1. FeCo3Te8 in R-3: PBE volume of the unit cell (hexagonal axes) 748.9 Å³, number of formula units Z 3, volume per atom 20.80 Å³